{"compound": "tetragonal TiVSn", "space_group": "I4/mmm, no. 139", "method": "r2SCAN", "relative change in magnetic moment per unit volumetric strain, (dM/M)/(dV/V)": 3.01, "bulk modulus B [GPa]": 104}